Calculated properties

According to r²SCAN, Ni3MgSi2 in P6/mmm has a C_abs/V of a small sphere in water (400–700 nm) of 19 μm²/μm³ and a C_abs/V of a small sphere in water (700–1350 nm) of 5.0 μm²/μm³.